DFT results

Calculations on nickel antimonide sulfide [Pmn2$_1$] with DFT-r2SCAN yield a shortest Ni–S distance of 2.34 angstrom and a shortest Ni–Sb distance of 2.54 angstrom.